Hf4RhIn (P4/mmm), -2.4% biaxial strain in the (001) plane
functional: PBEsol+DMFT
electronic heat capacity coefficient γ: 11.052 mJ/(mol K²)

Ba3 Mg1 O9 Rh2 (#194)
functional: r2SCAN
isochoric heat capacity (50 K): 63 J/(mol K)
isochoric heat capacity (100 K): 144 J/(mol K)
isochoric heat capacity (200 K): 253 J/(mol K)
isochoric heat capacity (298 K): 304 J/(mol K)
isochoric heat capacity (600 K): 354 J/(mol K)
isochoric heat capacity (1000 K): 366 J/(mol K)

Ag1 Bi1 F4 (#123)
functional: r2SCAN
lowest optical phonon at the zone centre (negative if imaginary): 68.63 cm⁻¹
mean linear thermal expansion coefficient at 300 K: 22.84 10⁻⁶/K
thermal expansion coefficient across the c axis at 300 K: 20.93 10⁻⁶/K
thermal expansion coefficient along the c axis at 300 K: 26.66 10⁻⁶/K
mean Grüneisen parameter at 300 K: 2.196
heat capacity at constant pressure at 300 K: 144.42 J/(mol K)

Ag3 Sb1 (#59)
functional: r2SCAN
isochoric heat capacity (50 K): 63.6 J/(mol K)
isochoric heat capacity (100 K): 88.0 J/(mol K)
isochoric heat capacity (200 K): 96.4 J/(mol K)
isochoric heat capacity (298 K): 98.4 J/(mol K)
isochoric heat capacity (600 K): 99.6 J/(mol K)
isochoric heat capacity (1000 K): 99.6 J/(mol K)
experiment: Ag3 Sb1 (phase not stated): heat capacity 101.7 J/(mol K) (298 K)

Al1 Co5 Ni6 (#71)
functional: PBEsol+DMFT
electronic heat capacity coefficient γ: 204.0 mJ/(mol K²)

Au2 In2 Sn1 (#63)
functional: r2SCAN
energy above hull: 32 meV/atom
cohesive energy: 3.19 eV/atom
states at Fermi level: 0.33 per eV per atom
unenhanced Sommerfeld coefficient: 3.95 mJ/(mol K²)
density: 10.12 g/cm³
formation energy with spin-orbit coupling: -0.225 eV/atom

BaPdIn3 (I4mm)
functional: r2SCAN
energy above hull: 8 meV/atom
cohesive energy: 3.29 eV/atom
states at Fermi level: 0.49 per eV per atom
unenhanced Sommerfeld coefficient: 5.75 mJ/(mol K²)
density: 7.19 g/cm³

Cr3MnNi12 (P4/mmm)
functional: r2SCAN
energy above hull: 23 meV/atom
cohesive energy: 4.37 eV/atom
states at Fermi level: 1.04 per eV per atom
unenhanced Sommerfeld coefficient: 39.4 mJ/(mol K²)
density: 8.62 g/cm³

Ba2 Bi2 Sn1 (#71)
functional: r2SCAN+rVV10
energy above hull: 42 meV/atom
cohesive energy: 3.48 eV/atom
states at Fermi level: 0.45 per eV per atom
unenhanced Sommerfeld coefficient: 5.35 mJ/(mol K²)
density: 7.16 g/cm³
formation energy with spin-orbit coupling: -0.874 eV/atom

L12 YPd3 (#221)
functional: r2SCAN
isochoric heat capacity (50 K): 39.2 J/(mol K)
isochoric heat capacity (100 K): 75.6 J/(mol K)
isochoric heat capacity (200 K): 92.8 J/(mol K)
isochoric heat capacity (298 K): 96.4 J/(mol K)
isochoric heat capacity (600 K): 98.8 J/(mol K)
isochoric heat capacity (1000 K): 99.6 J/(mol K)

La3CO2 (Immm)
functional: r2SCAN
energy above hull: 0.0 meV/atom
cohesive energy: 6.35 eV/atom
states at Fermi level: 0.26 per eV per atom
unenhanced Sommerfeld coefficient: 3.66 mJ/(mol K²)
density: 6.93 g/cm³

Rh2 Sc3, (0001) thin film, about 11 Å thick, with Hf for the outermost Sc
functional: PBEsol+DMFT
electronic heat capacity coefficient γ: 10.050 mJ/(mol K²)

Ga2 In1 Mg4 (#1)
functional: r2SCAN
energy above hull: 77 meV/atom
cohesive energy: 2.21 eV/atom
states at Fermi level: 0.32 per eV per atom
unenhanced Sommerfeld coefficient: 5.32 mJ/(mol K²)
density: 3.96 g/cm³

In1 Sn1 Y2 (#38)
functional: r2SCAN
energy above hull: 18 meV/atom
cohesive energy: 4.24 eV/atom
states at Fermi level: 0.67 per eV per atom
unenhanced Sommerfeld coefficient: 6.36 mJ/(mol K²)
density: 6.12 g/cm³
formation energy with spin-orbit coupling: -0.768 eV/atom

Sc5W2C7 (Cmmm)
functional: r2SCAN
energy above hull: 0.0 meV/atom
cohesive energy: 6.96 eV/atom
states at Fermi level: 0.20 per eV per atom
unenhanced Sommerfeld coefficient: 6.4 mJ/(mol K²)
density: 6.39 g/cm³
formation energy with spin-orbit coupling: -0.573 eV/atom

Ag3 Co3 Sb4 (#6)
functional: PET-OMat, harmonic, at constant volume, on a structure that the potential relaxed and DFT didn't
harmonic heat capacity at 298 K by a learned potential: 240 J/(mol K)

Bi2 La6 Sb3 Se1 (#12)
functional: r2SCAN+rVV10
energy above hull: 8 meV/atom
cohesive energy: 5.04 eV/atom
states at Fermi level: 0.23 per eV per atom
unenhanced Sommerfeld coefficient: 6.5 mJ/(mol K²)
density: 6.86 g/cm³
formation energy with spin-orbit coupling: -1.573 eV/atom

Fe1 Ge2 Pr1 (#63)
functional: PBEsol+DMFT
electronic heat capacity coefficient γ: 7.696 mJ/(mol K²)

Ga3 Ge1 Ni1 Y1 (#107)
functional: r2SCAN
energy above hull: 24 meV/atom
cohesive energy: 4.06 eV/atom
states at Fermi level: 0.36 per eV per atom
unenhanced Sommerfeld coefficient: 5.04 mJ/(mol K²)
density: 6.86 g/cm³

Cs3NpO4(OH)2·3H2O (#15)
functional: r2SCAN
vibrational entropy (50 K): 80 J/(mol K)
vibrational entropy (100 K): 183 J/(mol K)
vibrational entropy (200 K): 342 J/(mol K)
vibrational entropy (298 K): 462 J/(mol K)
vibrational entropy (600 K): 720 J/(mol K)
vibrational entropy (1000 K): 937 J/(mol K)

In2 Pd1 Sr8 (#12)
functional: r2SCAN
energy above hull: 57 meV/atom
cohesive energy: 2.44 eV/atom
states at Fermi level: 0.67 per eV per atom
unenhanced Sommerfeld coefficient: 17.5 mJ/(mol K²)
density: 3.99 g/cm³

LuCu4Al (Cmmm)
functional: r2SCAN
energy above hull: 0.0 meV/atom
cohesive energy: 4.23 eV/atom
states at Fermi level: 0.45 per eV per atom
unenhanced Sommerfeld coefficient: 6.36 mJ/(mol K²)
density: 8.63 g/cm³

Co1 Mg2 P2 Ru1 (#72)
functional: r2SCAN
energy above hull: 81 meV/atom
cohesive energy: 4.11 eV/atom
states at Fermi level: 0.48 per eV per atom
unenhanced Sommerfeld coefficient: 6.78 mJ/(mol K²)
density: 5.08 g/cm³

TiGa2Al (I-4m2), on the lattice of ZrGa2Al
functional: PBEsol+DMFT
electronic heat capacity coefficient γ: 4.168 mJ/(mol K²)